We ran r2SCAN on CdCu₂S₂Se₂Sn (C2) and found that its electric field gradient Vzz at Sn is -1.96 ×10²¹ V/m², its EFG asymmetry parameter η at the Sn site is 0.13, its electric field gradient Vzz at Se is 24.8 ×10²¹ V/m², its EFG asymmetry parameter η at the Se site is 0.26, its electric field gradient Vzz at S is 9.91 ×10²¹ V/m² and its EFG asymmetry parameter η at the S site is 0.30.
When SrCu5In (I-4m2) is calculated with r2SCAN, the electric field gradient Vzz at Sr is -3.43 ×10²¹ V/m², the EFG asymmetry parameter η at the Sr site is 0.00, the absolute value of the nuclear quadrupole coupling constant of strontium is 25.3 MHz, the max. NQR freq. (Sr) is 4.21 MHz, the electric field gradient Vzz at In is -1.70 ×10²¹ V/m² and the EFG asymmetry parameter η at the In site is 0.00.
When Sc2Mg3Cu2 (Cmmm) is calculated with r2SCAN, the electric field gradient Vzz at Sc is 1.56 ×10²¹ V/m², the EFG asymmetry parameter η at the Sc site is 0.12, the absolute value of the nuclear quadrupole coupling constant of scandium is 8.30 MHz, the max. NQR freq. (Sc) is 1.78 MHz, the electric field gradient Vzz at Cu is 5.31 ×10²¹ V/m² and the EFG asymmetry parameter η at the Cu site is 0.77.
We ran r2SCAN on Sc₆Se₈Zr (Fm3̄m) and found that its electric field gradient Vzz at Sc is -0.76 ×10²¹ V/m², its EFG asymmetry parameter η at the Sc site is 0.33, its absolute value of the nuclear quadrupole coupling constant of scandium is 4.03 MHz and its max. NQR freq. (Sc) is 0.855 MHz.